Computed values

Calculations on RbGd$_{2}$F$_{7}$ (#65) with PBE yield a maximum atomic magnetic moment μ$_{max}$ of 6.80 μB, a magnetisation μ$_{0M}$ of 0.00 T and an energy of the lowest non-ferromagnetic order relative to the ferromagnetic state of -1 meV per magnetic atom.

Calculations on Cs$_{2}$TlCuF$_{6}$ (#225) with HSE06 yield a maximum atomic magnetic moment μ$_{max}$ of 1.25 μB and a magnetisation μ$_{0M}$ of 0.00 T.

Calculations on MnMoO$_{4}$ (#216) with r2SCAN yield a maximum atomic magnetic moment μ$_{max}$ of 3.90 μB, a magnetisation μ$_{0M}$ of 0.00 T and an energy of the lowest non-ferromagnetic order relative to the ferromagnetic state of -22 meV per magnetic atom.

With r2SCAN+U, we obtain for Cu$_{4}$FeCr$_{3}$O$_{8}$ (#166) a maximum atomic magnetic moment μ$_{max}$ of 3.97 μB, a magnetisation μ$_{0M}$ of 0.26 T and an energy of the lowest non-ferromagnetic order relative to the ferromagnetic state of -15 meV per magnetic atom.

With r2SCAN, we obtain for CaFeMo$_{2}$O$_{8}$ (#82) a maximum atomic magnetic moment μ$_{max}$ of 3.57 μB, a magnetisation μ$_{0M}$ of 0.00 T and an energy of the lowest non-ferromagnetic order relative to the ferromagnetic state of -3 meV per magnetic atom.

With r2SCAN+U, we obtain for FeAl$_{2}$O$_{3}$(AsO$_{4}$) (#8) a maximum atomic magnetic moment μ$_{max}$ of 3.88 μB, a magnetisation μ$_{0M}$ of 0.00 T and an energy of the lowest non-ferromagnetic order relative to the ferromagnetic state of -10 meV per magnetic atom.

Calculations on UOs2 (P63/mmc) with r2SCAN yield a maximum atomic magnetic moment μ$_{max}$ of 1.81 μB, a magnetisation μ$_{0M}$ of 0.38 T, a magnitude of the spin polarization at the Fermi level of 12 % and an energy of the lowest non-ferromagnetic order relative to the ferromagnetic state of 31 meV per magnetic atom.

Calculations on CuNi$_{4}$O$_{5}$ (#12) with r2SCAN yield a maximum atomic magnetic moment μ$_{max}$ of 1.57 μB and a magnetisation μ$_{0M}$ of 0.00 T.